Within r²SCAN with HSE06 band edges, a F-on-O substitution in Y$_6$WO$_{12}$ (space group R$\bar{3}$, No. 148) (Wyckoff site 18f, x = 0.03, y = 0.22, z = 0.4, optimal growth conditions for forming this defect) is found to have an E$_{form}$ (E$_F$ at midgap) of -0.73 eV.